First-principles data

According to DFT-r2SCAN, ScTi3Fe4Sb4 (P-43m) has a density of 6.68 g/cm³, a cohesion energy of 4.28 eV/atom and a N(E_F) of 0.428 per eV per atom. According to DFT-r2SCAN, Pd10AlGaAs2 (I4/mmm) has a density of 10.12 g/cm³, a mean distance to the closest neighbouring atom of 2.571 angstrom, a unit-cell edge length a of 5.594 angstrom, a unit-cell edge length c of 13.75 angstrom and a mean first-shell distance at the Pd site of 2.752 angstrom. According to r2SCAN+rVV10, As2Te (P-3m1) has a density of 6.16 g/cm³, a decomposition energy ΔE_d (compound minus competing phases) of 51 meV/atom, a cohesion energy of 2.83 eV/atom and a N(E_F) of 0.05 per eV per atom. At the DFT-r2SCAN level, Ba2Mg3F10 (C2/m) shows a density of 4.51 g/cm³, a decomposition energy ΔE_d (compound minus competing phases) of -3 meV/atom and a cohesion energy of 5.19 eV/atom. At the DFT-r2SCAN level, LaCuTe (P-6m2) shows a density of 7.427 g/cm³, a mean distance to the closest neighbouring atom of 2.822 angstrom, a unit-cell edge length a of 4.427 angstrom, a unit-cell edge length c of 4.348 angstrom and a mean Cu-site bond distance (CN = 3) of 2.556 angstrom. According to DFT-r2SCAN, ZnSn2Cl6 (P-1) has a density of 3.38 g/cm³, a decomposition energy ΔE_d (compound minus competing phases) of 6 meV/atom and a cohesion energy of 2.97 eV/atom. At the DFT-r2SCAN level, BaSn2Ge2 (I4/mmm) (remark: elastically unstable) shows a density of 6.04 g/cm³. According to DFT-r2SCAN, Ba3ScGe (P4/nmm) has a density of 4.07 g/cm³, a cohesion energy of 3.23 eV/atom and a N(E_F) of 0.65 per eV per atom. At the DFT-r2SCAN level, VNiGe (Pnma) shows a density of 7.66 g/cm³, a decomposition energy ΔE_d (compound minus competing phases) of -56 meV/atom, a cohesion energy of 4.80 eV/atom and a N(E_F) of 0.15 per eV per atom. According to DFT-r2SCAN, Hf2ZrIrN (Cmcm) has a density of 13.16 g/cm³, a decomposition energy ΔE_d (compound minus competing phases) of 8 meV/atom, a cohesion energy of 7.36 eV/atom and a N(E_F) of 0.42 per eV per atom. At the r2SCAN+rVV10 level, B2O3–SiO2–ZrO2 glass (29.9 mol% B2O3, 40.3 mol% SiO2, 29.9 mol% ZrO2) (remark: a learned potential made the glass) shows a density of 2.89 g/cm³. At the DFT-r2SCAN level, chair graphane (CH) shows a density of 1.59 g/cm³, a decomposition energy ΔE_d (compound minus competing phases) of 49 meV/atom and a cohesion energy of 5.09 eV/atom.